{"formula": "L12 TiPd₃", "case": "point defect Co_Pd, 1 in 24", "xc": "LDA", "remark": "doubtful: it includes the strain energy of another functional's geometry", "substitutional energy [eV]": 0.46}
{"formula": "ZrNi₂Si₂", "sg": "I4/mmm, tetragonal", "case": "point defect In_Si, 1 in 10", "xc": "HSE06", "substitutional energy [eV]": 2.49}
{"formula": "LaNiP", "sg": "P6₃/mmc, hexagonal", "case": "point defect Se_P, 1 in 12", "xc": "r2SCAN", "substitutional energy [eV]": -0.13}
{"formula": "B20 PtAl", "sg": "P213", "case": "Bi substituting for Pt, 1 in 16", "xc": "PBEsol", "substitutional energy [eV]": 4.84}
{"formula": "La₂Zn₆Ge₃", "sg": "P-62m, hexagonal", "case": "point defect Al_Zn (7-fold site), 1 in 18", "xc": "PET-MAD-S 1.6 (machine-learned potential)", "substitutional energy [eV]": 0.13}
{"formula": "TiTaN", "sg": "P3m1, trigonal", "case": "point defect O_N, 1 in 9", "xc": "HSE06", "substitutional energy [eV]": -0.64}
{"formula": "HfTaC₂", "sg": "R-3m, rhombohedral", "case": "point defect Ti_Ta, 1 in 7", "xc": "r2SCAN", "substitutional energy [eV]": -0.59}
{"formula": "Ba₂ZrSnO₆", "sg": "I4/mmm, tetragonal", "case": "point defect S_O, 1 in 18", "xc": "PBEsol", "substitutional energy [eV]": 3.71}
{"formula": "MgScGa6", "sg": "P4/mmm", "case": "Pb substituting for Ga (site 1 of 2), 1 in 24", "xc": "HSE06", "remark": "doubtful: it includes the strain energy of another functional's geometry", "substitutional energy [eV]": 0.70}
{"formula": "Hf₂Ge", "sg": "I4/mcm, tetragonal", "case": "point defect Lu_Hf, 1 in 16", "xc": "r2SCAN+SOC", "remark": "doubtful: it includes the strain energy of another functional's geometry", "substitutional energy [eV]": 0.45}
{"formula": "Pd₁₂AgSn₃", "sg": "P4/mmm, tetragonal", "case": "point defect Bi_Sn (site 1 of 2), 1 in 6", "xc": "PET-OMat-S (machine-learned potential)", "substitutional energy [eV]": 1.00}
{"formula": "AgZnGa", "sg": "I4mm, tetragonal", "case": "point defect Cd_Zn, 1 in 9", "xc": "PET-MAD-S 1.6 (machine-learned potential)", "substitutional energy [eV]": 0.18}